{"compound": "PbTiGeO5", "space_group": "C2/c", "method": "DFT (r2SCAN)", "conventional cell volume [Å³]": 416.6, "number of atoms in the cell": 32}
{"compound": "Ra4PoI5", "space_group": "Immm", "method": "r2SCAN+rVV10", "unit cell volume (20 atoms) [Å³]": 1027}